crystal & space group & system & theory & result \\
\hline
TaW₅Mo₂ & Pbam, No. 55 & - & r2SCAN meta-GGA & energy above hull 6 meV/atom; cohesive energy 7.45 eV/atom; states at Fermi level 0.39 per eV per atom; unenhanced Sommerfeld coefficient 7.36 mJ/(mol K²); density 16.71 g/cm³; formation energy with spin-orbit coupling -0.065 eV/atom \\
W₃Co₂Al₃ & P-62m, No. 189 & -2.4% biaxial strain in the (11-20) plane & PBEsol+DMFT & electronic heat capacity coefficient γ 12.496 mJ/(mol K²) \\
Pd₅SnGe & P4/mmm, No. 123 & - & r2SCAN meta-GGA & energy above hull 0.0 meV/atom; cohesive energy 4.47 eV/atom; states at Fermi level 0.16 per eV per atom; unenhanced Sommerfeld coefficient 2.66 mJ/(mol K²); density 10.66 g/cm³; formation energy with spin-orbit coupling -0.517 eV/atom \\
LaRh₂Si₂N & I4/mmm, No. 139 & +1.5% biaxial strain in the (100) plane & PBEsol+DMFT & electronic heat capacity coefficient γ 5.148 mJ/(mol K²) \\